Computed values

| Formula | Space group | Theory | Cell volume per atom [Å³ per atom] |
|---|---|---|---|
| orthorhombic Zr11VO24 | Pmm2 | r2SCAN+U | 11.2 |
| Hg5Se4Te | R3m | Stillinger-Weber (force field) | 29.2 |